Computed values

- Rh2In2Sn [P-3m1, no. 164]: PET-OMAD-S (machine-learned potential) cell volume V (Z = 1) 94.44 Å³
- LiRu2Si [Fm-3m, no. 225]: r²SCAN unit cell volume (16 atoms) 191.4 Å³